DFT results

compound  symmetry  case  method  remark  result
Ga$_{3}$InPt$_{4}$Y$_{2}$  P$\bar{4}$m2, No. 115  -  r²SCAN  -  4d orbital population per Y atom (occupied states) 1.9; Y 4d-band center vs. E$_{F}$ (occupied states) -2.83 eV; 5d orbital population per Pt atom (occupied states) 9.0; Pt 5d-band center vs. E$_{F}$ (occupied states) -3.73 eV; 5s orbital population per In atom (occupied states) 1.0; In 5s-band center vs. E$_{F}$ (occupied states) -6.41 eV
C32H22As2N4O2  P-1  -  r2SCAN+rVV10  -  valence-band separation E$_{v1}$ − E$_{v2}$ 0.13 eV
CeO$_{2}$ScSe  P4mm, No. 99  -  r²SCAN  -  hole effective mass in the ab plane 29 m_e
barium hexafluororhodate(IV)  R$\bar{3}$, No. 148  -  r2SCAN + spin-orbit coupling  -  magnetic anisotropy constant K -6.47 MJ/m³; magnetocrystalline energy -5.1 meV per magnetic atom; spin magnetization 0.09 T
GaGeN$_{2}$V$_{4}$  P$\bar{6}$m2, No. 187  -  r²SCAN  -  reflectivity at 450 nm 47 %; reflectivity at 550 nm 49 %; reflectivity at 633 nm 49 %; reflectivity at 650 nm 51 %
AlAs$_{3}$Ga$_{4}$P$_{2}$  P1, No. 1  neutral Ga vacancy (site 3 of 4), 30-atom supercell  r²SCAN  doubtful: the moment doesn't fit the electron count, so bands are partly filled on this k-mesh  net spin magnetic moment per cell 1.151 Bohr magnetons; largest local spin magnetic moment μ$_{spin}$ 0.179 Bohr magnetons
SY$_{7}$  Cmcm, No. 63  -  r²SCAN  -  DOS at E$_{F}$ 0.64 per eV per atom
Al$_{2}$SrZn$_{3}$  Cmcm, No. 63  -  r²SCAN  -  interband contribution to ε$_{2}$ at 0.5 eV 44; interband contribution to ε$_{2}$ at 0.75 eV 46; interband contribution to ε$_{2}$ at 1 eV 43; interband contribution to ε$_{2}$ at 1.25 eV 37; interband contribution to ε$_{2}$ at 1.5 eV 47; interband contribution to ε$_{2}$ at 2 eV 36
lithium scandium tetrafluoride  I4$_{1}$/a, No. 88  -  r²SCAN  without LO-TO splitting  maximum zone-center phonon frequency (no LO-TO splitting) 528 1/cm
CoMnTiV  P4mm, No. 99  -  r²SCAN  -  enthalpy of formation -0.20 eV per atom
Co$_{3}$Ga$_{2}$V  P4/mmm, No. 123  (110) slab, 3.8 Å thick layer  PBEsol+DMFT  -  max. long-lived d moment (PM state) 1.324 Bohr magnetons; maximum instantaneous local moment of a d shell 1.912 Bohr magnetons; quasiparticle mass enhancement 3.247
SrCrThN4  P21/m  -  r²SCAN  -  formation energy relative to the convex hull 41 meV per atom; cohesive energy (E$_{coh}$) 5.56 eV per atom; D$_{calc}$ 6.42 g/cc; ΔH$_{f}$ (incl. SOC) -1.220 eV per atom